{"compound": "VMnAs", "space_group": "#129", "method": "GGA-PBEsol", "remark": "doubtful", "volume of the conventional unit cell (Z = 2) [Å³]": 77.01}
{"compound": "CuSnO2", "space_group": "#99", "method": "r2SCAN+D3(BJ)", "unit cell volume [Å³]": 63.43, "number of formula units Z": 1, "volume per atom [Å³]": 15.86}
{"compound": "In5NP3As", "space_group": "Cm", "method": "PET-OMat-S (machine-learned potential)", "volume of the conventional unit cell [Å³]": 491.3, "number of atoms in the cell": 20}
{"compound": "Cd2Zn2S3Se", "space_group": "#156", "method": "Stillinger-Weber (force field)", "conventional cell volume [Å³]": 365.4, "number of formula units Z": 2}
{"compound": "rocksalt yttrium monoxide", "method": "r²SCAN", "cell volume [Å³]": 110.3, "number of formula units Z": 4, "volume per atom [Å³]": 13.79}
{"compound": "ordered Nb0.5Ta1.5C", "space_group": "#12", "method": "PET-MAD-S 1.6 (machine-learned potential)", "conventional cell volume (24 atoms) [Å³]": 333.3}
{"compound": "In7PAs6", "space_group": "#160", "method": "PET-OMat-S (machine-learned potential)", "conventional cell volume (hexagonal axes, Z = 3) [Å³]": 1226, "volume per atom [Å³]": 29.20}
{"compound": "RuIr2", "space_group": "P-3m1", "method": "r²SCAN", "cell volume V (Z = 1) [Å³]": 42.16}
{"compound": "CaGaGeH", "space_group": "#156", "method": "PET-OMAD-S (machine-learned potential)", "cell volume V (Z = 1) [Å³]": 67.72}
{"compound": "Ga2GeSb2Te5", "space_group": "#164", "method": "r2SCAN+rVV10", "conventional cell volume [Å³]": 621.0, "number of atoms in the cell": 20}
{"compound": "ordered In0.75Al0.125Ga0.125N", "space_group": "#8", "method": "GGA-PBEsol", "cell volume (32 atoms) [Å³]": 372.8}
{"compound": "RbAlSe2O8", "space_group": "P-3m1", "method": "GGA-PBEsol", "unit cell volume [Å³]": 193.2, "number of atoms in the cell": 12}
{"compound": "Ga2NP", "space_group": "P3m1", "method": "GGA-PBEsol", "unit-cell volume [Å³]": 123.8, "number of atoms in the cell": 8}
{"compound": "ordered CdS0.375Se0.625", "space_group": "#160", "method": "r²SCAN", "unit cell volume (hexagonal axes, 48 atoms) [Å³]": 1320, "volume per atom [Å³]": 27.51}
{"compound": "In3Ti8O4Te8", "space_group": "#123", "method": "r²SCAN", "unit cell volume [Å³]": 553.6, "number of formula units Z": 1}
{"compound": "Ge3P2", "space_group": "#12", "method": "r²SCAN", "unit-cell volume (40 atoms) [Å³]": 967.2}
{"compound": "SrSnSe2", "space_group": "#8", "method": "vdW-DF", "volume of the unit cell [Å³]": 254.5, "number of atoms in the cell": 8, "volume per atom [Å³]": 31.81}
{"compound": "Y6Sc4InGaN12", "space_group": "#12", "method": "MACE-MPA-0+D3(BJ) (machine-learned potential)", "cell volume V [Å³]": 624.9, "number of formula units Z": 2}
{"compound": "Mo4TeSSe6", "space_group": "Cm", "method": "r2SCAN+D3(BJ)", "unit cell volume [Å³]": 497.6, "number of formula units Z": 2, "volume per atom [Å³]": 20.74}
{"compound": "Y2HgS4", "space_group": "#227", "method": "r²SCAN", "unit cell volume [Å³]": 1431, "number of atoms in the cell": 56}
{"compound": "VMo3B4", "space_group": "#6", "method": "PET-OMAD-S (machine-learned potential)", "unit-cell volume [Å³]": 78.97, "number of atoms in the cell": 8}
{"compound": "Na3LiI4", "space_group": "#166", "method": "GGA-PBE", "unit cell volume (hexagonal axes) [Å³]": 788.7, "number of formula units Z": 3}
{"compound": "BaNiSnGe2", "space_group": "#107", "method": "r²SCAN", "conventional cell volume (Z = 2) [Å³]": 221.1}
{"compound": "HgCoPu2O8", "space_group": "#65", "method": "r2SCAN+U", "volume of the conventional unit cell (24 atoms) [Å³]": 322.8}
{"compound": "Ni3Pt4Sn", "space_group": "#139", "method": "r²SCAN", "cell volume V [Å³]": 226.6, "number of atoms in the cell": 16}
{"compound": "SrCa2Rh3O8", "space_group": "R3m", "method": "r²SCAN", "volume of the conventional unit cell (hexagonal axes) [Å³]": 564.5, "number of atoms in the cell": 42}
{"compound": "LiMnGe", "space_group": "F-43m", "method": "GGA-PBE", "cell volume (Z = 4) [Å³]": 209.8, "volume per atom [Å³]": 17.48}
{"compound": "In2O3", "space_group": "C2/m", "method": "GGA-PBEsol", "unit-cell volume (Z = 6) [Å³]": 368.5, "volume per atom [Å³]": 12.28}
{"compound": "Nb6PtSn", "space_group": "#200", "method": "r2SCAN+SOC", "volume of the unit cell (Z = 1) [Å³]": 143.4}
{"compound": "MgZn2S3", "space_group": "#156", "method": "PET-OMAD-S+D3(BJ) (machine-learned potential)", "cell volume V (6 atoms) [Å³]": 118.2}
{"compound": "Ag16Al8B7PSe32", "space_group": "#81", "method": "r2SCANh", "cell volume (64 atoms) [Å³]": 1419}
{"compound": "K3Ta2SbO9", "space_group": "P-3m1", "method": "GGA-PBEsol", "unit cell volume (15 atoms) [Å³]": 189.0, "volume per atom [Å³]": 12.60}